First-principles data

the bands' velocities (r2SCAN, with PBEsol's spin-orbit correction) predicts that Nb2Ta6Ti [P-3m1] has a plasma energy in r2SCAN of 4.48 eV.
r²SCAN gives AlB4Tb [Pbam] a plasma energy in r2SCAN of 4.08 eV, a resistivity at 300 K of a square wire 8 nm wide in r2SCAN of 18.3 μΩ cm, a phonon-limited resistivity at 77 K by Ziman's formula in r2SCAN of 0.71 μΩ cm, a Drude lifetime of the electrons at 300 K in r2SCAN of 24.4 fs, a rise of the phonon-limited resistivity with temperature at 300 K of 0.533 % per K and a ratio of the highest to the lowest resistivity by direction in r2SCAN of 2.53.